DFT results

TaMo3 [Fm-3m]
functional: PET-OMat-S (machine-learned potential)
volume: 16.3 Å³ per atom

caesium germanium iodide [#19]
functional: r²SCAN
shear modulus: 5 GPa
Young's modulus: 13 GPa

Mg₂IrAg₂ [#139]
functional: PBEsol + spin-orbit coupling
highest phonon energy: 40 meV

RbZn₂P₃O₁₀ [#15]
functional: r²SCAN
electrons per atom (filled shells, O 2p): 5.1
band centre from the valence band top (filled shells, O 2p): -2.95 eV

CdSn₄S₂Te₃ [#139]
functional: HSEsol
calculated band gap: 0.00 eV

Al₅C₃N [#194]
functional: r²SCAN
highest polar longitudinal frequency: 893 cm-1

Ti₂PtCuGa₂ [#187]
functional: r²SCAN
volume: 15.0 Å³ per atom

Ag₃HfF₇ [#8], under uniaxial strain of +2.4% in the [100] direction, other dimensions fixed
functional: r²SCAN
energy relative to the unstrained cell: 1.414 meV/atom
uniaxial stress, positive in tension: 1.901 GPa

ZrTi2S2Se4 [P3m1], on the lattice of ZrSn2S2Se4
functional: r2SCAN+D3(BJ)
lowest optical phonon at the zone centre (negative if imaginary): -39.23 cm⁻¹

Ba₀.₃₉Al₀.₃₄Si₀.₂₇O₁.₄₄ glass
functional: r2SCAN with HSE06's shift
remark: a learned potential made the glass
calculated Tauc gap: 5.680 eV
refractive index at 633 nm: 1.668

terbium cobaltite [#62]
functional: r2SCAN+U
electrons per atom (filled shells, Tb 5d): 1.2
band centre from the valence band top (filled shells, Tb 5d): -3.11 eV
electrons per atom (filled shells, Co 3d): 7.1
band centre from the valence band top (filled shells, Co 3d): -2.19 eV
electrons per atom (filled shells, O 2p): 4.9
band centre from the valence band top (filled shells, O 2p): -2.60 eV

Li₂NiRhO₄ [#10]
functional: r2SCAN+U
nearest neighbours (Rh–O): 1.99 Å
nearest neighbours (Ni–O): 2.02 Å
nearest neighbours (Li–O): 2.08 Å

FeCo2CuN [P4/mmm]
functional: r²SCAN
electrons per atom (filled shells, N 2p): 4.3
band centre from the Fermi level (filled shells, N 2p): -7.02 eV

Cu₂InGaO₄ [#164], calculated at 300 K
functional: r²SCAN
median speed (heat carriers along the worst direction): 2.0 km/s
median lifetime (heat carriers along the worst direction): 18 ps

La–Al–O glass (20 at.% La, 20 at.% Al and 60 at.% O), C_Al
functional: HSE06
remark: this method failed its lab check; a learned potential made the glass
standard deviation over sites of the transition level above valence band (+1/0): 0.23 eV
standard deviation over sites of the transition level above valence band (0/-1): 0.35 eV
standard deviation over sites of the transition level above valence band (+1/-1): 0.25 eV

Ca₂MnZrO₆ [#14]
functional: r2SCAN+U
remark: without LO-TO splitting
top optical phonon: 780 cm⁻¹